Crystal & Symmetry & Method & Remark & Result \\
\hline
Al$_{3}$PtFe$_{2}$ & P4/mmm & LDA & other calculations of this phase find no net moment & net moment 0.52 μB/formula unit \\
AlGaGe$_{4}$As$_{2}$ & R3m & r2SCAN+rVV10 & - & total spin moment 0.00 μB per formula unit \\
Gd2MnCoPb2 & P-4m2 & GGA-PBEsol & another spin order may be lower & magnetic moment 18.46 μB/formula unit \\
LaNI & C2/m & r²SCAN & - & total magnetic moment per formula unit 0.00 μB \\
PdHg$_{2}$Rb$_{2}$Br$_{8}$ & C2/m & r2SCAN+rVV10 & - & total spin moment 0.00 μB/formula unit \\
Ti2ZnC & P63/mmc & r²SCAN & - & total spin moment per formula unit 0.00 μB \\
VY$_{3}$B$_{7}$ & Cmcm & GGA-PBE & - & magnetic moment 0.00 μB/formula unit \\
T2-Al$_{2}$MgC$_{2}$ & - & HSEsol & - & net magnetic moment 0.00 μB per formula unit \\